{"formula": "Mg2GaSbN4", "sg": "Pmn21", "xc": "r2SCAN meta-GGA", "Pugh ratio (K/G)": 1.92, "P-wave velocity VP [km/s]": 7.12, "transverse sound velocity [km/s]": 3.95, "Debye-averaged speed of sound [km/s]": 4.39, "θD [K]": 559, "minimal lattice thermal conductivity (k_min) [W m⁻¹ K⁻¹]": 1.5}